Computed values

We ran r2SCAN + SOC on CB electrons in monoclinic BrHORb2 (space group P2_1/m) and found that its thermoelectric power at room temperature and a carrier density of 1e+18 cm⁻³ is -377 uV/K, its thermoelectric power at room temperature and a carrier density of 1e+19 cm⁻³ is -189 uV/K and its thermoelectric power at room temperature and a carrier density of 1e+20 cm⁻³ is -56 uV/K.
We ran r²SCAN on Er2Pt on an AlN (0001) substrate and found that its interface energy E_int is 1.26 J m⁻².
When delta-Sb2Te (evaluated at temperature T = 600 K) is calculated with r2SCAN+rVV10, the phonon frequency below which 50% of the heat is carried is 45 1/cm and the phonon frequency below which 90% of the heat is carried is 85 1/cm.
When Hf4FeSi (space group P4/mcc) is calculated with r²SCAN, the worst-axis resistivity scaling figure of merit ρ0 × λ is 36.1 ×10⁻¹⁶ Ω m² and the spin polarization of the current is 16 %.
When Fd-3m Si(110) on Ia-3 Gd2O3(110) is calculated with r2SCAN+rVV10 with HSE06 band edges (remark: 4f levels left out), the valence band offset ΔEv (positive if lower in Gd2O3) is 3.71 eV and the conduction band offset ΔEc (positive if lower in Gd2O3) is -0.56 eV. Experiment gives the interface of Si with Gd2O3 a valence band offset of 2.2 eV (Si's edge is the higher, film, XPS) and a conduction band offset of 3.1 eV (Gd2O3's edge is the higher, film, XPS).
We ran v2-sregTM on CaNi4O8 (space group R-3m) (-1% uniaxial strain along [0001]) and found that its net magnetization is 0.15 Bohr magnetons per atom.
When rhombohedral Cu3O6Pt (space group R3) is calculated with r²SCAN, the Fermi-level density of states g(EF) in the presence of SOC is 0.29 per eV per atom and the atomization energy per atom with SOC is 4.00 eV per atom.
We ran r2SCAN+D3(BJ)-ATM on orthorhombic FrNbS2Se2Tl2 (space group Fmm2) and found that its orientationally averaged effective hole mass (harmonic average) is 0.557 mₑ, its highest Gamma-point phonon wavenumber of the calculated cell is 437.5 1/cm and its mixing enthalpy with respect to I-42m FrTl2NbS4 and I-42m FrTl2NbSe4 is -14.82 meV per atom.
We ran N12-SX on a 2D slab of monoclinic O3Te (space group C2/m) (2 layers thick) and found that its computed minimum direct energy gap is 4.720 eV and its orientationally averaged effective hole mass (harmonic average) is 4.708 mₑ.
When YMgInTe3 (space group Cmcm) is calculated with r2SCAN+rVV10 shifted to the HSE06 gap, the refractive index along the a axis at 589 nm is 3.57, the nb(589 nm) is 3.48 and the refractive index n in the crystallographic c direction at λ = 589 nm is 3.42.
When tetragonal IrNb8 (space group I4/mmm) is calculated with HSE06, the computed bandgap is 0.00 eV.
When orthorhombic AlB5Ni12 (space group Immm) is calculated with r²SCAN, the ωp is 2.49 eV, the √⟨v_F²⟩ is 2.28 ×10⁵ m/s, the resistivity–mean free path product (ρλ) is 19.6 ×10⁻¹⁶ Ω m², the minimum plasma frequency is 2.27 eV, the highest plasma frequency ωp in any direction is 2.69 eV and the ρλ product along the best axis is 17.9 ×10⁻¹⁶ Ω m².
When Na2PuHfS4 (space group P2/m) is calculated with r²SCAN, the computed band-gap energy (incl. SOC) is 0.00 eV.
When rhombohedral As2C3Ti5 (space group R-3m) is calculated with PBEsol, the electrical resistivity at 300 K is 31.1 micro-ohm cm.
When trigonal CaF6SnZn (space group P312) is calculated with r²SCAN (remark: has imaginary modes; without LO-TO splitting), the maximum zone-center phonon frequency (no LO-TO splitting) is 418 1/cm.
We ran r²SCAN on monoclinic AgGeO5Sn (space group C2/c) and found that its average volume per atom is 12.6 A^3/atom.
When orthorhombic Ca2InO5Sc (space group Cmc2_1) is calculated with r²SCAN, the bulk modulus is 82 GPa.
We ran r2SCAN+U on monoclinic FeO6PuTl (space group C2/c) and found that its net magnetization is 0.00 Bohr magnetons per atom.
When CsMgCrF6 (space group P312) is calculated with r2SCAN+U, the average volume per atom is 17.3 A^3/atom.
We ran vdW-DF3-opt2 on MnGeAs2 (space group I-42d) and found that its E_f is 0.06 eV per atom.
We ran r2SCAN+rVV10 on monoclinic Br2Cl2Ga2I4Pd (space group C2/m) and found that its Pd 4d electron count per atom (filled states) is 9.1, its occupied Pd 4d band center relative to the valence band maximum is -1.68 eV, its Ga 4s electron count per atom (filled states) is 1.0, its occupied Ga 4s band center relative to the valence band maximum is -7.37 eV, its Ga 4p electron count per atom (filled states) is 1.6 and its I 5p electron count per atom (filled states) is 5.0.
When orthorhombic BFeMo (space group Cmcm) is calculated with r²SCAN, the net magnetization is 0.00 Bohr magnetons per atom.
We ran r²SCAN on V2MoMn (space group Fm-3m) and found that its 450 nm reflectance is 59 %, its 550 nm reflectance is 52 %, its 633 nm reflectance is 54 % and its 650 nm reflectance is 54 %.
When tetragonal Nb2Ru2Y (space group I4/mmm) is calculated with r²SCAN, the Bader partial charge averaged over Y sites is 1.70 e, the Bader partial charge averaged over Nb sites is 0.84 e and the Bader partial charge averaged over Ru sites is -1.69 e.